| formula | symmetry | case | method | remark | result |
|---|---|---|---|---|---|
| Pr4Ga2O9 | P21/c | interstitial H, in the growth that favours it most | r2SCAN with HSE06 band edges | - | defect formation energy at the valence band maximum (q = +1) -2.40 eV; defect formation energy at the valence band maximum (q = -1) 4.82 eV |
| LaPS | Pnma | As on S's site, site 4c at 0.01 0.25 0.31, in the growth that favours it most | r2SCAN with HSE06 band edges | - | defect formation energy at the valence band maximum (q = +1) 1.02 eV; defect formation energy at the valence band maximum (q = 0) 1.24 eV; defect formation energy at the valence band maximum (q = -1) 1.52 eV |
| olivine-type Mg₂SiSe₄ | - | antisite selenium on the silicon sublattice (Se_Si), in the growth limit that most favours this defect | r2SCAN with HSE06 band edges | - | defect formation energy at the valence band maximum (q = +2) 0.97 eV; defect formation energy at the valence band maximum (q = +1) 1.11 eV; defect formation energy at the valence band maximum (q = 0) 1.78 eV; defect formation energy at the valence band maximum (q = -1) 3.47 eV; defect formation energy at the valence band maximum (q = -2) 5.51 eV; defect formation energy at the valence band maximum (q = -3) 8.60 eV |
| Hf₃O₃N₂ | Cm, No. 8 | manganese replacing hafnium (Mn_Hf), 2a site, fractional coordinates 0.73, 0, 0.88, growth limit where the defect forms most readily | r2SCAN with HSE06 band edges | - | defect formation energy at the valence band maximum (q = 0) 2.69 eV; defect formation energy at the valence band maximum (q = -1) 4.41 eV; defect formation energy at the valence band maximum (q = -2) 7.05 eV; defect formation energy at the valence band maximum (q = -3) 12.08 eV |
| TlAlGeS3 | P21/m | substitutional Ce on the Ge site, in the growth that favours it most | r2SCAN with HSE06 band edges | further charges may be stable | defect formation energy at the valence band maximum (q = +2) 2.69 eV; defect formation energy at the valence band maximum (q = +1) 2.42 eV; defect formation energy at the valence band maximum (q = 0) 2.80 eV |
| ordered Mg₀.₂Cd₀.₈Te | R3m, No. 160 | cadmium vacancy (V_Cd), 3a site, fractional coordinates 0, 0, 0.2, growth limit where the defect forms most readily | r2SCAN+rVV10 with HSE06 band edges | - | defect formation energy at the valence band maximum (q = +4) 2.42 eV; defect formation energy at the valence band maximum (q = +3) 1.86 eV; defect formation energy at the valence band maximum (q = +2) 1.71 eV; defect formation energy at the valence band maximum (q = +1) 2.12 eV; defect formation energy at the valence band maximum (q = 0) 1.94 eV; defect formation energy at the valence band maximum (q = -1) 2.11 eV |
| elpasolite Cs₂NaErCl₆ | - | erbium vacancy (V_Er), in the growth limit that most favours this defect | r2SCAN+rVV10 with HSE06 band edges | further charges may be stable | defect formation energy at the valence band maximum (q = +3) 1.67 eV; defect formation energy at the valence band maximum (q = +2) 2.11 eV; defect formation energy at the valence band maximum (q = +1) 2.42 eV; defect formation energy at the valence band maximum (q = 0) 4.41 eV; defect formation energy at the valence band maximum (q = -1) 6.30 eV; defect formation energy at the valence band maximum (q = -2) 8.24 eV |
| KHfS₂F | P2₁/m, No. 11 | hafnium vacancy (V_Hf), in the growth limit that most favours this defect | r2SCAN with HSE06 band edges | - | defect formation energy at the valence band maximum (q = +3) 0.39 eV; defect formation energy at the valence band maximum (q = +2) 0.44 eV; defect formation energy at the valence band maximum (q = -1) 6.08 eV; defect formation energy at the valence band maximum (q = -2) 7.46 eV; defect formation energy at the valence band maximum (q = -3) 10.11 eV |
| anti-Ruddlesden–Popper Ca₄Bi₂O | - | antisite bismuth on the oxygen sublattice (Bi_O), in the growth limit that most favours this defect | r2SCAN+rVV10 with HSE06 band edges | - | defect formation energy at the valence band maximum (q = +3) 2.47 eV; defect formation energy at the valence band maximum (q = +2) 3.01 eV; defect formation energy at the valence band maximum (q = 0) 4.00 eV; defect formation energy at the valence band maximum (q = -1) 5.04 eV |
| Ag₂BiSbSe₄ | Imma, No. 74 | selenium vacancy (V_Se), Wyckoff position 8h (0, 0.0, 0.25), at the chemical potential limit most favourable to the defect | r2SCAN with HSE06 band edges | further charges may be stable | defect formation energy at the valence band maximum (q = +2) 0.65 eV; defect formation energy at the valence band maximum (q = +1) 1.10 eV; defect formation energy at the valence band maximum (q = 0) 0.92 eV |
| Cd₃O₂S | Cc, No. 9 | antisite cadmium on the sulfur sublattice (Cd_S), in the growth limit that most favours this defect | r2SCAN with HSE06 band edges | - | defect formation energy at the valence band maximum (q = 0) 0.13 eV |
| Ag2SnSe2S | Cmc21 | F on S's site, in the growth that favours it most | r2SCAN+rVV10 with HSE06 band edges | - | defect formation energy at the valence band maximum (q = +1) 0.96 eV; defect formation energy at the valence band maximum (q = 0) 1.46 eV; defect formation energy at the valence band maximum (q = -1) 1.59 eV |
| gold scandium oxide (Au₃ScO₆) | P1̄, No. 2 | hydrogen in an interstitial position (Hᵢ), reservoirs: phases into which the host would decompose | r2SCAN with HSE06 band edges | further charges may be stable | defect formation energy at the valence band maximum (q = +1) -0.62 eV |
| Sc₆TeO₁₂ | R3̄, No. 148 | antisite scandium on the tellurium sublattice (Sc_Te), in the growth limit that most favours this defect | r2SCAN with HSE06 band edges | - | defect formation energy at the valence band maximum (q = 0) 5.63 eV; defect formation energy at the valence band maximum (q = -2) 8.29 eV; defect formation energy at the valence band maximum (q = -3) 9.78 eV |
| InSbSe | Pm, No. 6 | phosphorus replacing selenium (P_Se), 1a site, fractional coordinates 0.6, 0, 0.86, growth limit where the defect forms most readily | r2SCAN+rVV10 with HSE06 band edges | - | defect formation energy at the valence band maximum (q = 0) 1.19 eV; defect formation energy at the valence band maximum (q = -1) 1.31 eV |
| Cd2SeS | P3m1 | interstitial H, in the growth that favours it most | r2SCAN+rVV10 with HSE06 band edges | further charges may be stable | defect formation energy at the valence band maximum (q = +1) 0.40 eV; defect formation energy at the valence band maximum (q = -1) 3.76 eV |